Simulation summary

* Ga4TeSe3 (space group P3m1), Si substituting for Ga (site 4 of 4), 25% Si: r2SCAN0 (remark: doubtful) net spin moment of the cell 0.250 μB, largest spin moment on one atom 0.072 μB